Computed values

* As1 Bi1 C1 Na2 O7 [P2$_{1}$/m]: r2SCAN calculated direct band gap with SOC 3.55 eV
* PbHfS3 [Pnma]: r2SCAN calculated direct band gap with SOC 1.73 eV
* BiAsN [Cm]: r²SCAN+rVV10 calculated direct band gap with SOC 0.51 eV
* CsTlSO4 [Cmcm]: r2SCAN calculated direct band gap with SOC 3.34 eV
* C$_{16}$H$_{19}$N$_{2}$Sb [P-1]: r²SCAN+rVV10 calculated direct band gap with SOC 2.36 eV
* Ga2 O7 Sb2 Tl2 [P-3m1]: r2SCAN calculated direct band gap with SOC 3.27 eV
* Pb1 S2 Sn1 [Pmc2$_{1}$]: r²SCAN+rVV10 calculated direct band gap with SOC 0.95 eV
* H2 O5 Pa2 [Cmmm]: r2SCAN calculated direct band gap with SOC 2.53 eV
* AcOsH5 [Cmcm]: r2SCAN calculated direct band gap with SOC 1.72 eV
* Sn3(PO4)2 [C2/c]: r2SCAN calculated direct band gap with SOC 3.14 eV
* Au3 Cs2 F12 Na1 [R-3]: r2SCAN calculated direct band gap with SOC 2.98 eV
* Te2 Tl1 Y1 [R-3m]: r²SCAN+rVV10 calculated direct band gap with SOC 1.41 eV